NiGe2Te2O12 in P-1 | r2SCAN+U (remark: the magnetic order is undecided) | total magnetic moment per formula unit: 0.00 μB
FeNi3B4 in Cm | PBE (remark: another spin order may be lower) | total spin moment: 0.64 μB per formula unit
Rh2Co3 in R-3m | PBEsol (remark: another spin order may be lower) | net moment per formula unit: 6.01 μB
Ag4MnVO6 in C2/c | PBE+U (remark: another spin order may be lower) | net magnetic moment: 4.00 μB/formula unit
LaCuAl4Si2 in P4/mmm | r2SCAN | M_tot per f.u.: 0.00 Bohr magnetons
Ba3PdCrO6 in C2/c | PBE+U | total magnetic moment per formula unit: 0.00 μB
K3Mn2FeF9 in P63/mmc | r2SCAN | net moment: 0.00 μB/formula unit
ScNb2Pd in P4/nmm | r2SCAN | magnetic moment per formula unit: 0.06 μB